Formula & Space group & Case & Functional & Remark & Result \\
\hline
Ba3V2O8 & R-3m, No. 166 & vanadium vacancy & hybrid DFT (HSE06) & further charges may be stable & ε(2+/+) − E_v 1.67 eV; E_c − ε(2+/+) 3.71 eV; ε(+/-) − E_v 3.16 eV; E_c − ε(+/-) 2.23 eV; ε(-/3-) − E_v 3.63 eV; E_c − ε(-/3-) 1.76 eV \\
Lu4Zr3O12 & P1, No. 1 & substitutional Hf impurity at the Lu site, Wyckoff site 1a, x = 0, y = 0, z = 0 & r2SCAN with HSE06 band edges & further charges may be stable & ε(+/-) − E_v 5.10 eV; E_c − ε(+/-) 0.85 eV \\
antifluorite Mg2C & - & substitutional Li impurity at the Mg site & r2SCAN with HSE06 band edges & - & ε(0/-) − E_v 0.09 eV; E_c − ε(0/-) 1.31 eV \\
M-YTaO4 & C2/c & Ta on Y's site & DD-RSH-CAM & - & ε(2+/+) − E_v 4.45 eV; E_c − ε(2+/+) 2.53 eV \\
CuHgSeBr & Pmma, No. 51 & H in an interstitial position & r2SCAN+rVV10 with HSE06 band edges & - & ε(+/0) − E_v 0.45 eV; E_c − ε(+/0) 1.37 eV; ε(0/-) − E_v 1.26 eV; E_c − ε(0/-) 0.56 eV \\
pyrite-type RuTe2 & - & substitutional Br impurity at the Te site & hybrid DFT (HSE06) & - & ε(+/0) − E_v 0.74 eV; E_c − ε(+/0) 0.00 eV \\
alpha-SeO2 & - & O vacancy & DD-RSH-CAM & further charges may be stable; The perfect crystal gains by a distortion that a defect or a carrier set off in another calculation, so it is probably unstable at 0 K, and these numbers are for the undistorted form & ε(2+/+) − E_v 2.34 eV; E_c − ε(2+/+) 4.23 eV; ε(+/0) − E_v 2.49 eV; E_c − ε(+/0) 4.08 eV \\
RuP3 & P-1 & interstitial H & r2SCAN with HSE06 band edges & - & ε(+/-) − E_v 1.68 eV; E_c − ε(+/-) 0.25 eV \\
Sr3GeO5 & P4/ncc & Ni on Ge's site & r2SCAN with HSE06 band edges & further charges may be stable & ε(0/-) − E_v 1.13 eV; E_c − ε(0/-) 3.49 eV; ε(-/2-) − E_v 3.04 eV; E_c − ε(-/2-) 1.58 eV; ε(2-/3-) − E_v 4.60 eV; E_c − ε(2-/3-) 0.02 eV \\
cation-ordered wurtzite Zn3WN4 & - & W vacancy & r2SCAN with HSE06 band edges & further charges may be stable & ε(4+/2+) − E_v 0.41 eV; E_c − ε(4+/2+) 3.43 eV; ε(2+/0) − E_v 1.73 eV; E_c − ε(2+/0) 2.12 eV; ε(0/-) − E_v 2.65 eV; E_c − ε(0/-) 1.19 eV \\
Y6TeO12 & R-3, No. 148 & substitutional C impurity at the O site, 18f site at (0.04, 0.18, 0.89) & r2SCAN with HSE06 band edges & - & ε(4+/3+) − E_v 1.68 eV; E_c − ε(4+/3+) 3.07 eV; ε(+/0) − E_v 3.00 eV; E_c − ε(+/0) 1.75 eV \\
β-Ga2O3 & - & substitutional In impurity at the Ga site paired with a substitutional N impurity at the O site & hybrid DFT (HSE06) & In_Ga–N_O(+5) can rearrange into a lower defect; the host may rearrange around In_Ga–N_O(+5); In_Ga–N_O(+5) may not be converged; In_Ga–N_O(+4) can rearrange into a lower defect; In_Ga–N_O(+4) has rearranged away from the named sites; In_Ga–N_O(+4) may not be converged; the host may rearrange around In_Ga–N_O(+4) & ε(5+/4+) − E_v 0.38 eV; E_c − ε(5+/4+) 3.80 eV \\
GeAs2O4 & P21/c, No. 14 & substitutional Ga impurity at the Ge site & DD-RSH-CAM & - & ε(+/0) − E_v 2.38 eV; E_c − ε(+/0) 2.61 eV; ε(0/-) − E_v 2.59 eV; E_c − ε(0/-) 2.41 eV \\
Ge2SiS4 & P21/c & S on Ge's site, site 4e at 0.03 0.17 0.28 & hybrid DFT (HSE06) & - & ε(2+/0) − E_v 0.47 eV; E_c − ε(2+/0) 2.58 eV; ε(0/2-) − E_v 1.54 eV; E_c − ε(0/2-) 1.50 eV \\
Ca3InP3 & Pnma, No. 62 & In interstitial & hybrid DFT (HSE06) & - & ε(3+/2+) − E_v 1.08 eV; E_c − ε(3+/2+) 0.60 eV; ε(2+/+) − E_v 1.09 eV; E_c − ε(2+/+) 0.59 eV; ε(2-/3-) − E_v 1.54 eV; E_c − ε(2-/3-) 0.14 eV \\
zinc-blende GaP & - & substitutional O impurity at the P site paired with the Ga vacancy & hybrid DFT (HSE06) & - & ε(0/-) − E_v 0.54 eV; E_c − ε(0/-) 1.69 eV; ε(-/2-) − E_v 0.80 eV; E_c − ε(-/2-) 1.44 eV \\